Computed values

Calculations on WMoS4 [P-6m2] with GFN1-xTB (tight binding) (remark: doubtful: it relaxed to a cell whose proportions differ from the given one's by over 8%) yield a volume of the conventional unit cell of 103.8 Å³, a number of formula units Z of 1 and a volume per atom of 17.30 Å³.
Calculations on ordered In0.5Ga0.5AlO3 [Cm] with SevenNet-0+D3(BJ) (machine-learned potential) yield a volume of the unit cell of 218.6 Å³ and a number of atoms in the cell of 20.
Calculations on MgCd2C3N6 [C2/m] with r²SCAN yield a conventional cell volume (24 atoms) of 298.4 Å³.
Calculations on HfTi3O8 [C222] with GGA-PBEsol yield a conventional cell volume of 287.0 Å³ and a number of formula units Z of 2.
Calculations on Ca2HgGe [Fm-3m] with r2SCAN-L yield a unit cell volume (16 atoms) of 404.2 Å³.
With HSE, we obtain for RbK2WS4 [I-42m] a unit-cell volume of 487.1 Å³ and a number of atoms in the cell of 16.
Calculations on CsNaNpBr5 [C2/c] with r2SCAN+U yield a conventional cell volume of 1330 Å³ and a number of atoms in the cell of 32.
With optB88-vdW, we obtain for Mo4V2C3 [P31m] a unit-cell volume of 108.6 Å³, a number of atoms in the cell of 9 and a volume per atom of 12.06 Å³.
Calculations on PdPtAgGa [I4/mmm] with SevenNet-0 (machine-learned potential) yield a conventional cell volume (Z = 4) of 251.3 Å³ and a volume per atom of 15.71 Å³.
With r²SCAN, we obtain for LaPd3N2I2 [Cc] a cell volume (Z = 4) of 758.5 Å³.
With r²SCAN, we obtain for Sr2ZnWO6 [Fm-3m] a cell volume of 505.0 Å³ and a number of atoms in the cell of 40.
With r²SCAN, we obtain for HfGa2Al6 [C2/m] a volume of the unit cell of 300.8 Å³ and a number of formula units Z of 2.
With r2SCAN+rVV10, we obtain for copper(I) sulfide [P42/mnm] a cell volume of 175.4 Å³, a number of formula units Z of 4 and a volume per atom of 14.62 Å³.
Calculations on Y3CuAg2 [P4/mmm] with r²SCAN yield a volume of the unit cell of 136.8 Å³ and a number of atoms in the cell of 6.
Calculations on VFe2C [Pna21] with r²SCAN (remark: doubtful) yield a unit cell volume of 160.8 Å³, a number of formula units Z of 4 and a volume per atom of 10.05 Å³.
With DFT-LDA, we obtain for IrHf2NbO8 [Cmm2] a cell volume V of 278.0 Å³ and a number of atoms in the cell of 24.
With DFT-LDA, we obtain for Ca2InNi2 [Immm] a cell volume V (Z = 2) of 193.4 Å³.
With GGA-PBEsol, we obtain for Cu2HgSnS2Te2 [Fmm2] a volume of the unit cell (Z = 4) of 798.2 Å³.
Calculations on LuAsO4 [I41/a] with r²SCAN yield a cell volume of 270.8 Å³ and a number of formula units Z of 4.
With PBE+D3, we obtain for niter (potassium nitrate) a volume of the unit cell (20 atoms) of 320.2 Å³.
With GGA-PBEsol, we obtain for manganese thiogallate [I-4] a unit cell volume (Z = 2) of 297.1 Å³.
With PET-MAD-S 1.6 (machine-learned potential), we obtain for Ta4Ru [I4/m] a volume of the unit cell (10 atoms) of 170.1 Å³.
Calculations on LiLuO2 [Fd-3m] with HSE yield a conventional cell volume of 762.2 Å³, a number of atoms in the cell of 64 and a volume per atom of 11.91 Å³.
Calculations on TlAg2BiCl6 [R-3] with GGA-PBEsol yield a cell volume V (hexagonal axes) of 896.9 Å³, a number of formula units Z of 3 and a volume per atom of 29.90 Å³.
With GGA-PBE, we obtain for CuAu-ordered In0.5Ga0.5P a cell volume V of 94.19 Å³ and a number of atoms in the cell of 4.
With PBE+U, we obtain for Li4Ti5Fe3O16 [Cm] a unit cell volume (56 atoms) of 591.9 Å³.
Calculations on iron(II) titanate [R3c] with HSE yield a cell volume V (hexagonal axes) of 312.6 Å³ and a number of formula units Z of 6.
With r²SCAN, we obtain for ZnBiAsO5 [P-1] a unit cell volume of 213.8 Å³ and a number of formula units Z of 2.
With r2SCAN+U, we obtain for Bi4Fe8O19 [P2/m] a cell volume (31 atoms) of 397.4 Å³ and a volume per atom of 12.82 Å³.
With MACE-MPA-0+D3(BJ) (machine-learned potential), we obtain for ordered YSc0.5In0.5N2 [Pmm2] a unit cell volume of 105.4 Å³ and a number of atoms in the cell of 8.
With PBE+D3(BJ), we obtain for W3TaSe5Te3 [Pm] a unit cell volume of 260.8 Å³ and a number of atoms in the cell of 12.
Calculations on Pt2Mo-type VNi2 with vdW-DF-C09 yield a volume of the conventional unit cell of 65.96 Å³ and a number of formula units Z of 2.